Computed values

With r²SCAN, we obtain for VRh6Al in P4/mmm an energy above hull (E_hull) of 30 meV atom⁻¹, an E_coh of 5.59 eV/atom, a DOS at EF of 0.67 per eV per atom, a bare Sommerfeld coefficient of 12.64 mJ/(mol K²) and a calculated density of 10.67 g/cm^3.

Calculations on MgZn2Ga6 in C2/c with r²SCAN yield an energy above hull (E_hull) of 89 meV atom⁻¹, an E_coh of 2.38 eV/atom, a DOS at EF of 0.27 per eV per atom, a bare Sommerfeld coefficient of 5.85 mJ/(mol K²) and a calculated density of 5.87 g/cm^3.

With r²SCAN, we obtain for La2CuGa in P4/mmm an energy above hull (E_hull) of 76 meV atom⁻¹, an E_coh of 4.01 eV/atom, a DOS at EF of 0.79 per eV per atom, a bare Sommerfeld coefficient of 7.40 mJ/(mol K²) and a calculated density of 6.68 g/cm^3.

With PBEsol+DMFT, we obtain for Nb2WB6 in R-3m (on the lattice of Mo2WB6) a γel of 8.604 mJ/(mol K²).

Calculations on V6NiGe in Pm-3 with r²SCAN yield an energy above hull (E_hull) of 32 meV atom⁻¹, an E_coh of 4.82 eV/atom, a DOS at EF of 1.00 per eV per atom, a bare Sommerfeld coefficient of 18.88 mJ/(mol K²) and a calculated density of 7.03 g/cm^3.

With r²SCAN, we obtain for CrMnRuSn in F-43m an energy above hull (E_hull) of 0.0 meV atom⁻¹, an E_coh of 4.22 eV/atom, a DOS at EF of 0.39 per eV per atom, a bare Sommerfeld coefficient of 3.72 mJ/(mol K²), a calculated density of 8.80 g/cm^3 and a formation energy per atom including spin-orbit coupling of -0.153 eV/atom.

Calculations on CsCl-type rhodium aluminide (RhAl) with r²SCAN yield a S_vib at 50 K of 2.0 J/(mol K), a S_vib at 100 K of 11.2 J/(mol K), a S_vib at 200 K of 32.6 J/(mol K), a S_vib at 298 K of 49.4 J/(mol K), a S_vib at 600 K of 82.0 J/(mol K) and a S_vib at 1000 K of 107.0 J/(mol K).

With PBEsol+DMFT, we obtain for Ni5Al3 in Cmmm a γel of 12.744 mJ/(mol K²).

Calculations on InGa3Se4 in P63mc with r²SCAN+rVV10 yield a CV at 50 K of 69.6 J/(mol K), a CV at 100 K of 132.8 J/(mol K), a CV at 200 K of 176.8 J/(mol K), a CV at 298 K of 188.8 J/(mol K), a CV at 600 K of 196.8 J/(mol K) and a CV at 1000 K of 198.4 J/(mol K).

Calculations on TiAu4Zn3 in Cmmm with PBEsol+DMFT yield a γel of 10.280 mJ/(mol K²).

Calculations on an YCo2In(001) slab in Pmma (7.1 Å film) with PBEsol+DMFT yield a γel of 37.484 mJ/(mol K²).

With PBEsol+DMFT, we obtain for KNiF2Cl2 in P4/mmm (on the lattice of KTiF2Cl2) a γel of 29.778 mJ/(mol K²).

With PBEsol+DMFT, we obtain for Rh2In3 in P-3m1 a γel of 8.255 mJ/(mol K²).

With r²SCAN, we obtain for ThTc2 in P63/mmc a CV at 50 K of 30.9 J/(mol K), a CV at 100 K of 55.8 J/(mol K), a CV at 200 K of 69.0 J/(mol K), a CV at 298 K of 72.0 J/(mol K), a CV at 600 K of 74.1 J/(mol K) and a CV at 1000 K of 74.7 J/(mol K).

With r²SCAN, we obtain for Mo6RuGa in Pm-3 an energy above hull (E_hull) of 80 meV atom⁻¹, an E_coh of 5.39 eV/atom, a DOS at EF of 1.07 per eV per atom, a bare Sommerfeld coefficient of 20.16 mJ/(mol K²) and a calculated density of 10.2 g/cm^3.

With PBEsol+DMFT, we obtain for La2RhC in Immm a γel of 8.800 mJ/(mol K²).